DFT results

compound	symmetry	functional	energy above the ground-state hull [meV per atom]	atomisation energy per atom [eV per atom]	volumetric mass density [g/cm^3]
Na<sub>3</sub>TcO<sub>5</sub>	P3<sub>1</sub>21	r²SCAN	0.0	4.40	3.50